We ran r²SCAN+D3 on MgTe2O5 (space group Pbcn) and found that its volume of the conventional unit cell (Z = 4) is 459.2 Å³. When Sc2CdO4 (space group R3m) is calculated with DFT-LDA, the volume of the conventional unit cell (hexagonal axes) is 268.6 Å³, the number of atoms in the cell is 21 and the volume per atom is 12.79 Å³. When orthorhombic TiNiSn (space group Amm2) is calculated with SevenNet-l3i5 (machine-learned potential), the volume of the conventional unit cell (24 atoms) is 412.7 Å³. When tetragonal MgInAlTe4 (space group I-4) is calculated with DFT (PBEsol), the volume of the conventional unit cell (Z = 2) is 460.2 Å³. When FeAsSb (space group P2/m) is calculated with DFT (PBEsol), the volume of the conventional unit cell is 102.8 Å³ and the number of formula units Z is 2. When ZnCdP4 (space group Pc) is calculated with SevenNet-0 (machine-learned potential), the volume of the conventional unit cell is 264.1 Å³ and the number of atoms in the cell is 12. When CoTeI (space group Pmmn) is calculated with rVV10, the volume of the conventional unit cell (Z = 2) is 162.3 Å³. When hexagonal NaY3S3TeSe (space group P-6) is calculated with DFT (PBEsol), the volume of the conventional unit cell (9 atoms) is 336.3 Å³. We ran r2SCAN meta-GGA on monoclinic LaSmTa2O8 (space group P2) and found that its volume of the conventional unit cell is 159.8 Å³ and its number of atoms in the cell is 12. When tetragonal Ba2AgAu4Sb3 (space group P-4m2) is calculated with r²SCAN+SOC, the volume of the conventional unit cell is 258.6 Å³ and the number of formula units Z is 1. When monoclinic GaTe2O4F3 (space group C2/c) is calculated with HSE06+D3, the volume of the conventional unit cell is 584.4 Å³ and the number of atoms in the cell is 40. When orthorhombic GaCrMo2O8 (space group Immm) is calculated with r2SCAN meta-GGA, the volume of the conventional unit cell (Z = 2) is 249.8 Å³ and the volume per atom is 10.41 Å³. When bismutocolumbite (BiNbO4) is calculated with DFT-LDA, the volume of the conventional unit cell is 320.9 Å³ and the number of formula units Z is 4. We ran MACE-MPA-0 (machine-learned potential) on monoclinic Mo4Rh8Co3Ru (space group Cm) and found that its volume of the conventional unit cell (32 atoms) is 440.5 Å³. When cubic S (space group Pm-3m) is calculated with PET-OMat-S (machine-learned potential), the volume of the conventional unit cell is 17.24 Å³ and the number of atoms in the cell is 1. We ran DFT (PBEsol) on trigonal Sn6Ge5C (space group P3m1) and found that its volume of the conventional unit cell is 313.7 Å³ and its number of formula units Z is 1.